{"compound": "Au2P3", "space_group": "C2/m, monoclinic", "method": "PET-OMat-S (machine-learned potential)", "unit-cell volume [Å³]": 387.2, "number of formula units Z": 4}